First-principles data

When Si0.48Y0.31La0.13Ti0.08O1.043N0.491 glass is calculated with HSE06 (remark: a learned potential made the glass), the calculated energy gap including band tails is 3.596 eV.
We ran r2SCAN on (SiO2)0.895(La2O3)0.105 glass (remark: a learned potential made the glass) and found that its calculated energy gap including band tails is 4.492 eV.
When Ga40O60 glass (at.%) is calculated with HSE06 (remark: a learned potential made the glass), the calculated gap including band-tail states is 3.75 eV.